Crystal  Symmetry  Functional  Remark  Result
chromium metal (Cr)  #229  PBE  doubtful  cell volume (2 atoms) 23.02 Å³
K2SiCl6  Fm-3m  HSE06  -  conventional cell volume (36 atoms) 937.6 Å³; volume per atom 26.04 Å³
CdPt$_2$Fe  #123  r2SCAN  -  volume of the unit cell (Z = 1) 62.08 Å³
AlB2-type lutetium diboride  -  PET-OMAD-S (machine-learned potential)  -  unit cell volume (Z = 1) 32.77 Å³; volume per atom 10.92 Å³
half-Heusler ErNiBi  F-43m  r2SCAN+rVV10  -  unit-cell volume 257.0 Å³; number of atoms in the cell 12
Zn$_3$SeO$_6$  #146  r2SCAN  -  volume of the unit cell (hexagonal axes, Z = 3) 300.3 Å³; volume per atom 10.01 Å³
Ru$_3$VNbSi$_2$  #160  r2SCAN  -  unit cell volume (hexagonal axes, Z = 3) 306.0 Å³; volume per atom 14.57 Å³
U$_2$O$_2$Cl$_5$  #65  r2SCAN  -  volume of the unit cell (18 atoms) 486.2 Å³
vacancy-ordered double perovskite cesium hexabromoplatinate(IV)  -  HSEsol  -  unit cell volume (Z = 4) 1210 Å³
Pt$_7$Ta$_6$  #166  EAM (force field)  -  volume of the unit cell (hexagonal axes) 665.5 Å³; number of formula units Z 3
Pb$_2$GeSn  #166  rev-vdW-DF2  -  cell volume (hexagonal axes) 885.3 Å³; number of formula units Z 6; volume per atom 36.89 Å³
CrMn$_2$SbS$_6$  #15  r2SCAN+rVV10  -  volume of the unit cell (Z = 8) 1622 Å³
Al3GaBP5  Cm  MACE-MPA-0 (machine-learned potential)  -  cell volume 378.1 Å³; number of formula units Z 2
ZnBiO$_3$  #146  HSE06  -  cell volume V (hexagonal axes) 385.5 Å³; number of atoms in the cell 30
AlGa$_4$N$_2$P$_3$  #160  HISS  -  cell volume (hexagonal axes, 30 atoms) 486.7 Å³; volume per atom 16.22 Å³
tetrachloromethane (CCl$_4$)  #121  r2SCAN+rVV10  -  conventional cell volume 243.9 Å³; number of atoms in the cell 10
ilmenite-type zinc metagermanate  -  MACE-MPA-0 (machine-learned potential)  -  unit cell volume (hexagonal axes, Z = 6) 310.0 Å³
RaLi$_2$SiS$_4$  #121  PET-MAD-S 1.6 (machine-learned potential)  -  unit cell volume 374.1 Å³; number of formula units Z 2; volume per atom 23.38 Å³
GaAl2SbAs2  P3m1  PBE  -  conventional cell volume 154.7 Å³; number of formula units Z 1; volume per atom 25.79 Å³
ZnLiTeCl  #29  r2SCAN+D4  -  unit-cell volume 398.4 Å³; number of atoms in the cell 16
Ga$_2$In$_2$BSb$_5$  #160  PBEsol  -  unit cell volume (hexagonal axes) 862.6 Å³; number of formula units Z 3
RbGaH2  I41/amd  r2SCAN  -  volume of the conventional unit cell (32 atoms) 621.1 Å³
AgBrF$_4$  #12  r2SCAN+rVV10  -  unit cell volume (12 atoms) 183.1 Å³
IrCr$_3$  #223  PBE  -  unit cell volume (Z = 2) 101.8 Å³; volume per atom 12.73 Å³